{"formula": "Ge3 Mn4 Pb1 Sr2", "sg": "Amm2, no. 38", "xc": "GGA-PBEsol", "conventional cell volume (20 atoms) [Å³]": 384.9, "volume per atom [Å³]": 19.24}
{"formula": "Br6 Hg2 K1 Na1", "sg": "R-3, no. 148", "xc": "r²SCAN+rVV10", "cell volume V (hexagonal axes) [Å³]": 1009, "number of atoms in the cell": 30}
{"formula": "cinnabar-type HgSe", "sg": "P3221", "xc": "PBE+D3(BJ)", "cell volume V (Z = 3) [Å³]": 155.5}
{"formula": "Al1 Ga1 N1 Sb1", "sg": "Pm, no. 6", "xc": "PET-OMat-S (machine-learned potential)", "conventional cell volume (Z = 2) [Å³]": 149.3}
{"formula": "O1 Pt2 S1", "sg": "P-4m2, no. 115", "xc": "HSE", "unit cell volume [Å³]": 61.52, "number of formula units Z": 1}
{"formula": "tungsten hemiboride", "sg": "Cmcm, no. 63", "xc": "r²SCAN", "unit cell volume [Å³]": 146.9, "number of formula units Z": 4}
{"formula": "As1 Cd1", "sg": "Pbca, no. 61", "xc": "PET-OMAD-S (machine-learned potential)", "volume of the conventional unit cell (16 atoms) [Å³]": 372.9}
{"formula": "TaPt", "sg": "P4/nmm", "xc": "EAM (force field)", "remark": "doubtful: it relaxed to a cell whose proportions differ from the given one's by over 8%", "volume of the unit cell [Å³]": 68.67, "number of atoms in the cell": 4, "volume per atom [Å³]": 17.17}
{"formula": "europous oxide", "sg": "Fm-3m, no. 225", "xc": "optB86b-vdW", "unit cell volume [Å³]": 125.8, "number of atoms in the cell": 8}
{"formula": "Sr3Os2O9", "sg": "R-3m", "xc": "r²SCAN", "unit-cell volume (hexagonal axes, Z = 3) [Å³]": 527.9}
{"formula": "RbBa2P5O15", "sg": "Pc", "xc": "GGA-PBE", "volume of the unit cell [Å³]": 730.0, "number of atoms in the cell": 46, "volume per atom [Å³]": 15.87}
{"formula": "F6 Mg2 Sr1", "sg": "P-31m, no. 162", "xc": "r²SCAN", "unit cell volume (9 atoms) [Å³]": 122.6}
{"formula": "Al1 Mg6 Si1", "sg": "P4/mmm, no. 123", "xc": "GGA-PBEsol", "unit-cell volume [Å³]": 158.6, "number of formula units Z": 1}
{"formula": "C12 Cr8 La21 Sb7", "sg": "Fm-3m, no. 225", "xc": "r²SCAN", "unit cell volume (Z = 4) [Å³]": 4548, "volume per atom [Å³]": 23.69}
{"formula": "In1 K1 O1", "sg": "C2/m, no. 12", "xc": "r²SCAN+rVV10", "unit cell volume [Å³]": 266.6, "number of atoms in the cell": 12, "volume per atom [Å³]": 22.22}
{"formula": "zinc chromite", "sg": "Fd-3m, no. 227", "xc": "BLYP", "cell volume [Å³]": 608.2, "number of atoms in the cell": 56}